DFT results

compound, space group, case, observed, theory, remark, result
Cu3InTe4, P-4m2, -, -, Boltzmann equation in r2SCAN, -, fraction of the phonon thermal conductivity carried by interband tunneling at room temperature (r2SCAN BTE) 0.88 %; mode-averaged phonon linewidth normalized by frequency at room temperature with the r2SCAN meta-GGA 1.5 %
Li2CaSiS4, I-42m, -, -, r²SCAN, -, mean atoms-in-molecules (AIM) basin volume for Li 3.7 Å3; mean atoms-in-molecules (AIM) basin volume for Ca 14.4 Å3; mean atoms-in-molecules (AIM) basin volume for Si 5.4 Å3; mean atoms-in-molecules (AIM) basin volume for S 31.9 Å3
Ta2Mn2Ir3Rh, Fmmm, -, -, HLE17, -, magnetic moment per atom 1.0 μB per atom
SrCa2Mg9, R-3m, "neutral antisite strontium on the magnesium sublattice (Sr(Mg)) (site 2 of 3), 48-atom supercell, referenced to the pure elements", -, GGA-PBEsol, -, formation energy 0.7 eV
KHBr2, R-3m, -, -, PET-OMat-S (machine-learned potential), -, elastic stiffness constant C44 1.20 GPa; Poisson's ratio (Voigt–Reuss–Hill average) 0.411; v_L (polycrystal) 2.330 km/s; isotropic aggregate V_S 0.905 km/s; Θ_D (elastic) 90.80 K
BaTeF6, Fdd2, -, -, r²SCAN, -, square root of the per-axis mean-square displacement (MSD) of Ba at 0 K 0.040 Å; square root of the per-axis mean-square displacement (MSD) of Te at 0 K 0.039 Å; square root of the per-axis mean-square displacement (MSD) of F at 0 K 0.075 Å
K3Al(PO4)2, C2/m, -, -, r²SCAN, -, electric field gradient V_zz at Al 0.81 ×10²¹ V/m²; η of the EFG at Al 0.45; abs(C_Q) for Al 2.87 MHz; highest-frequency Al NQR line 0.831 MHz; electric field gradient V_zz at P -1.84 ×10²¹ V/m²; η of the EFG at P 0.16
Sn3GeO8, P-4m2, 5 GPa, -, r²SCAN, -, computed VBM–CBM gap 1.9 eV
WPd6Au, P4/mmm, -, -, r²SCAN, "metallic, and in good metals electrons carry most of the heat", B/G ratio 2.56; speed of longitudinal sound waves 4.67 km/s; transverse wave speed c_T 2.37 km/s; Debye velocity 2.65 km/s; Debye temperature (Θ_D) 319 K; minimum lattice thermal conductivity κ_min 0.85 W/mK
alpha-quartz silicon dioxide, P3_221, -, "band gap 8.9 eV (hexagonal, direct)", HSE, -, computed VBM–CBM gap 7.8 eV
Ba2Pt10H, Cmm2, -, -, r²SCAN, -, volume 18 Å3/atom
CaAgAlF6, P-31c, -, -, r²SCAN, -, electric field gradient V_zz at Al -0.147 ×10²¹ V/m²; η of the EFG at Al 0.00; abs(C_Q) for Al 0.520 MHz; highest-frequency Al NQR line 0.156 MHz; electric field gradient V_zz at F 6.26 ×10²¹ V/m²; η of the EFG at F 0.87
AgAlSiSe4, I-4, -2% uniaxial deformation along [001], -, r²SCAN, -, ⟨ε_⊥⟩ 0.875 %
Bi4Si3O12, I-43d, -, -, MS2, -, B_0 64 GPa
ThPaV2O8, I-4, -, -, HSE, -, computed smallest direct gap 2.31 eV; computed band gap with SOC 2.13 eV
Ta5Ga2Sb, Fmmm, -, -, r²SCAN, -, shortest Ta–Ta bond length 2.55 Å; shortest Ga–Ga bond length 2.58 Å; first-neighbor distance r(Ta–Ga) 2.67 Å; first-neighbor distance r(Ta–Sb) 2.80 Å
ZnInGaO4 (indium gallium zinc oxide), R3m, gadolinium-on-gallium substitution (Gd(Ga)), -, DD-RSH-CAM, -, emission linewidth at room temperature for electron capture by the +1 charge state 0.65 eV
YOF (yttrium oxyfluoride), Pnma, -, -, r²SCAN, -, max. phonon frequency 635 cm^-1; frequency of the uppermost LO branch as q → 0 635 cm^-1; phonon band centre 299 cm^-1; Debye temperature from the mean phonon frequency 573 K; maximum phonon gap width Δω_max 0 cm^-1; E_ZPE 55.6 meV per atom
cubic LiTl (111)/tetragonal Pb2ZrTiO6 (110) [perovskite (100)], -, -, -, r2SCAN+rVV10, -, shortest interatomic distance across the interface 1.97 Å
bcc barium metal, -, -, "shear modulus 5 GPa, Young's modulus 12.4 GPa (bcc), Poisson's ratio 0.28 (A2, 298 K), C11 12.6 GPa (single crystal), C12 8 GPa (single crystal)", PBE+D3, -, shear modulus of a randomly oriented polycrystal 6.16 GPa; E (polycrystalline average) 15.1 GPa; ν (polycrystalline) 0.223; elastic stiffness constant C11 12.4 GPa; elastic stiffness constant C12 7.4 GPa; elastic stiffness constant C13 7.4 GPa
FePt2Ni8, C2/m, -, -, HSE, -, density of states N(E) averaged over approximately E_F ± 0.4 eV 0.363 states/eV per atom; spin polarisation in the vicinity of the Fermi level -38.85 %; maximum local spin moment 3.483 μ_B
K2Hf2S5, C2/c, -, -, r2SCAN+rVV10, -, hole effective mass at 15° from the a axis 1.7 mₑ; hole effective mass along the b axis 2.8 mₑ; hole effective mass at 15° from the normal to the ab plane 5.0 mₑ
CoPd2, C2/m, magnetic moments reversed on every other (010) plane, -, AM05, -, magnetic moment per atom 0.0 μB per atom
PtSbSe, P2_13, -, -, GGA-PBEsol, -, density of states N(E) averaged over approximately E_F ± 0.4 eV 0.410 states/eV per atom
Mn3In2Cl8, C2/m, -, -, r2SCAN+U+rVV10, -, volume 27 Å3/atom
Y12Ni5Al, Immm, -, -, r²SCAN, -, electric field gradient V_zz at Al 0.67 ×10²¹ V/m²; η of the EFG at Al 0.29; abs(C_Q) for Al 2.39 MHz; highest-frequency Al NQR line 0.706 MHz
Tl2SrF8, C2/m, -, -, HSE, -, computed smallest direct gap 4.35 eV; computed band gap with SOC 4.27 eV; computed direct band gap with SOC 4.36 eV
orthorhombic PtSi (101)/orthorhombic LaGaO3 (001), -, -, -, r2SCAN+rVV10, -, shortest interatomic distance across the interface 1.70 Å; interface dipole Δ 0.65 eV
Ba2HgS5, Pnma, -, -, HSEsol, -, ΔE_f -1.3 eV per atom
PuIr3B2, P6/mmm, +0.8% biaxial strain in the (0001) plane, -, MACE-MPA-0 (machine-learned potential), without LO-TO splitting, highest-frequency Γ mode without LO–TO splitting 642 cm^-1
Pd3Pt2Au, P4/mmm, -, -, r2SCAN + spin-orbit coupling, -, net spin magnetization 0.16 T
TiZrCrMo3, R3m, -, -, HSE, -, B_0 209 GPa